Simulation summary

According to r2SCAN meta-GGA, WC-type CTa has a density of 13.86 g cm⁻³, a cohesive energy of 8.05 eV atom⁻¹ and a N(EF) of 0.379 per eV per atom. In experiments on CTa (cubic, Fm-3m), the density is 14.65 g/cm³ (single crystal, 298 K) and the cohesive energy is 8.51 eV per atom (atomization energy from thermochemical data at 298 K). At the GGA-PBE level, BiFO (P4mm, #99) shows a density of 8.27 g cm⁻³, an energy above the convex hull of competing phases of 65 meV atom⁻¹ and a cohesive energy of 4.00 eV atom⁻¹. In the lab, BiFO (E0_1 type, P4/nmm) shows a density of 9.1 g/cm³. At the PBEsol+DMFT at 600 K with a fixed double counting, paramagnetic level, AsNiPd (P6̄2m, #189) shows a PM-state E_gap (DMFT) of 0.0 eV, a mass enhancement m*/m from DFT+DMFT of 1.2, a DMFT-calculated electronic heat capacity coefficient per f.u. of 5.0 mJ/(mol K²), a maximum root-mean-square z component of the instantaneous local moment in DMFT of 0.99 μB and a maximum persistent local moment μ_loc (one Cartesian component, paramagnetic DMFT) of 0.1 μB. According to r2SCAN meta-GGA, K₂Mo₃O₁₀ (Fmm2, #42) has a density of 4.51 g cm⁻³, an energy above the convex hull of competing phases of 97 meV atom⁻¹ and a cohesive energy of 5.24 eV atom⁻¹. When K2Mo3O10 (C2/c) is measured, the density is 3.64 g/cm³ (single crystal, X-ray density, X-ray diffraction). At the GGA-PBEsol level, AlN₃Sc₂ (I4/mmm, #139) (ε_[001] = +3%, uniaxial) (remark: doubtful: the gap is so narrow that the bands may be inverted) shows an electron effective mass of 0.18 m0. At the r2SCAN meta-GGA level, Br₆Cl₂Li₆Mg (Cm, #8) (remark: without LO-TO splitting) shows a highest phonon wavenumber at q = 0 (without LO–TO splitting) of 395 cm^-1. According to HSE06 hybrid DFT, Na₂PdTe₂ (Immm, #71) has an enthalpy of formation of -0.82 eV atom⁻¹. At the r2SCAN meta-GGA level, NaORb₃ (P6₃/mmc, #194) shows a cell volume per atom of 50.3 A^3/atom.